With DFT (PBEsol), we obtain for orthorhombic intermetallic SrPd2Ga (space group Pmmn, no. 59) a volume of the conventional unit cell of 171.0 Å³, a number of atoms in the cell of 8 and a volume per atom of 21.37 Å³.
With r2SCAN+rVV10, we obtain for monoclinic K6Au2ICl3 (space group C2/m, no. 12) a volume of the conventional unit cell (24 atoms) of 816.2 Å³ and a volume per atom of 34.01 Å³.
Calculations on monoclinic Na2(N3)F (space group C2/m, no. 12) with r2SCAN meta-GGA yield a volume of the conventional unit cell of 311.3 Å³, a number of atoms in the cell of 24 and a volume per atom of 12.97 Å³.
With optB88-vdW, we obtain for YAg4In (space group F-43m) a volume of the conventional unit cell (24 atoms) of 487.7 Å³ and a volume per atom of 20.32 Å³.
With DFT-LDA, we obtain for tetragonal copper palladium arsenide (CuPdAs) (space group P4/nmm, no. 129) a volume of the conventional unit cell of 85.56 Å³, a number of atoms in the cell of 6 and a volume per atom of 14.26 Å³.
With r2SCAN meta-GGA, we obtain for hexagonal intermetallic CaIrSn (space group P-62m, no. 189) a volume of the conventional unit cell (9 atoms) of 192.5 Å³.
With DFT (PBEsol), we obtain for orthorhombic perovskite magnesium metatitanate a volume of the conventional unit cell (20 atoms) of 195.9 Å³.
Calculations on Ni2Cu5 (space group C2/c) with r2SCAN meta-GGA yield a volume of the conventional unit cell of 312.0 Å³ and a number of atoms in the cell of 28.
Calculations on tetragonal intermetallic PdCuAl4 (space group P4/mmm, no. 123) with MACE-MPA-0 (machine-learned potential) yield a volume of the conventional unit cell of 102.5 Å³ and a number of formula units Z of 1.
With r2SCAN+U, we obtain for monoclinic FeHf(PO4)2 (space group C2/m, no. 12) a volume of the conventional unit cell of 290.6 Å³ and a number of formula units Z of 2.
With r2SCAN+rVV10, we obtain for triclinic AgBi24Te23Se24 (space group P1, no. 1) a volume of the conventional unit cell of 2297 Å³ and a number of formula units Z of 1.
With r2SCAN meta-GGA, we obtain for orthorhombic TlAgZn2As2Se4S2 (space group I222, no. 23) a volume of the conventional unit cell of 1201 Å³ and a number of atoms in the cell of 48.
With MACE-MPA-0 (machine-learned potential), we obtain for cubic lithium bismuth oxide (Li5BiO) (space group F-43m, no. 216) a volume of the conventional unit cell (Z = 4) of 496.4 Å³ and a volume per atom of 17.73 Å³.
Calculations on hexagonal intermetallic HfZr2NbAl3 (space group P-6m2, no. 187) with r2SCAN meta-GGA yield a volume of the conventional unit cell (7 atoms) of 130.9 Å³ and a volume per atom of 18.70 Å³.
With DFT (PBE), we obtain for tetragonal ordered Sn0.5Si0.5O2 (space group I-4, no. 82) a volume of the conventional unit cell (12 atoms) of 221.8 Å³.